First-principles data

Crystal & Space group & Theory & Result \\
\hline
Ba6PdAg2N & No. 14 & r²SCAN & field gradient Vzz (Ag) 3.16 ×10²¹ V/m²; field gradient's asymmetry (Ag) 0.67; field gradient Vzz (N) 0.82 ×10²¹ V/m²; field gradient's asymmetry (N) 0.22; quadrupole coupling size (N) 0.407 MHz; highest NQR line (N) 0.328 MHz \\
Ni2O(SO4) & No. 12 & r2SCAN+U & nearest neighbours (S–O) 1.45 Å; nearest neighbours (Ni–O) 1.91 Å \\
PdAuCuZn & Pmmm & rMS-RPBEl & calculated band gap 0.00 eV \\
MgAs2Te4 & No. 166 & r2SCAN+rVV10 & electrons per atom (filled shells, As 4s) 1.9; band centre from the valence band top (filled shells, As 4s) -10.59 eV; electrons per atom (filled shells, As 4p) 2.9; band centre from the valence band top (filled shells, As 4p) -4.12 eV; electrons per atom (filled shells, Te 5s) 1.9; band centre from the valence band top (filled shells, Te 5s) -10.95 eV \\